Simulation summary

Crystal; Space group; System; Theory; Remark; Result
potassium copper tungsten sulfide (K3Cu3W2S7); #4; -; r²SCAN; -; "shear modulus G 14 GPa; E 35 GPa"
silver tin fluoride (Ag2SnF6); #136; -; r²SCAN; has imaginary modes; "ε_inf 2.47; refractive index n 1.57; optical birefringence 0.014; below-bandgap Fresnel reflectance 0.049; electronic contribution to the polarizability 11.6 Å³ per formula unit; ωLO,max 575 cm-1"
CoCaP4O12; #15; -; r2SCAN+U; -; "effective mass of holes at 2° to the c-axis 38 m_0; hole effective mass along the b axis 39 m_0"
AlSiTe; #166; 300 K; r2SCAN+rVV10; -; "median group velocity vg of the heat carriers in the direction of maximum thermal conductivity 2.1 km/s; median τph (heat carriers, highest-κ direction) 51 ps"
Hg2CdSeTe2; #119; vanadium atom occupying a cadmium lattice site, site fraction 1/5; GGA-PBEsol; doubtful; substitution energy 1.3 eV
CdZn4S5; I-4; -; r²SCAN; -; "D_calc 4.31 g/cm^3; formation energy ΔEcp relative to the most competing phases 7 meV per atom; cohesive energy Ec 3.10 eV atom⁻¹"
CuPtF6; P-1; -; r²SCAN; -; "energy above the ground-state hull 0.0 meV per atom; cohesive energy Ec 3.51 eV atom⁻¹; D_calc 6.40 g/cm^3; energy of formation including the spin-orbit interaction -1.672 eV atom⁻¹"
ZnGeAsP; #24; -; r²SCAN; -; "Vzz at the Zn nucleus -1.47 ×10²¹ V/m²; ηQ(Zn) 0.02; modulus of the zinc nuclear quadrupole coupling e²Qq/h 4.34 MHz; max. NQR freq. (Zn) 1.30 MHz; Vzz at the Ge nucleus -0.60 ×10²¹ V/m²; ηQ(Ge) 0.59"
monoclinic hafnium oxide; -; O_i-W_Hf complex; r²SCAN; W_Hf–O_i(-2) is lower with its parts further apart; binding energy of the complex (W_Hf^0 + O_i^2- ⇌ (W_Hf-O_i)^2-, positive means attraction) -0.19 eV
sulvanite-type copper vanadium telluride; -; Mo_V, in the growth regime where the defect forms most readily; r2SCAN+rVV10 with HSE06 band edges; further charges may be stable; "energy of formation for net charge +1 with the electron chemical potential at the VBM -0.30 eV; energy of formation for net charge 0 with the electron chemical potential at the VBM 0.48 eV; energy of formation for net charge -1 with the electron chemical potential at the VBM 1.41 eV"
intermetallic Ag4Zn4Al; #139; -; r²SCAN; -; "Vzz at the Al nucleus -0.33 ×10²¹ V/m²; ηQ(Al) 0.00; modulus of the aluminum nuclear quadrupole coupling e²Qq/h 1.17 MHz; max. NQR freq. (Al) 0.352 MHz"
dysprosium copper germanide (DyCuGe); #186; -; r²SCAN; -; DOS at the Fermi level 0.15 per eV per atom